DFT results

We ran r2SCAN+rVV10 on TaSe2S (Cmcm) and found that its spectral position of the reflectivity minimum is 580 nm and its reflectivity at the dip wavelength is 29 %. When Zr4N3 (C2/m) is calculated with r2SCAN, the spectral position of the reflectivity minimum is 700 nm and the reflectivity at the dip wavelength is 55 %.